Simulation summary

| Crystal | Symmetry | Method | Remark | Result |
|---|---|---|---|---|
| arsenic triselenide (As2Se3) | No. 164 | r2SCAN + SOC | The undoped crystal's own electrons and holes change the coefficient by 10 μV/K or more up to 10¹⁸ per cm³ at 600 K and up to 10¹⁹ at 900 K, and the second set's often at heavier doping and lower temperature too. Those values, of which some even have their sign reversed, hang on the gap, and on giving electrons and holes the same relaxation time. r2SCAN usually makes a gap too narrow. HSE06 gives these bands a gap of 0.83 eV | thermopower of the undoped material at 600 K assuming DOS-proportional scattering -471 μV K⁻¹; thermopower of the undoped material at 900 K assuming DOS-proportional scattering -308 μV K⁻¹ |
| AgThPO | No. 129 | r2SCAN + SOC | The undoped crystal's own electrons and holes change the coefficient by 10 μV/K or more up to 10¹⁸ per cm³ at 300 K, up to 10¹⁹ at 600 K and up to 10¹⁹ at 900 K, and the second set's often at heavier doping and lower temperature too. Those values hang on the gap, and on giving electrons and holes the same relaxation time. r2SCAN usually makes a gap too narrow. HSE06 gives these bands a gap of 0.30 eV | thermopower of the undoped material at 300 K assuming DOS-proportional scattering -39 μV K⁻¹; thermopower of the undoped material at 600 K assuming DOS-proportional scattering -43 μV K⁻¹; thermopower of the undoped material at 900 K assuming DOS-proportional scattering -42 μV K⁻¹ |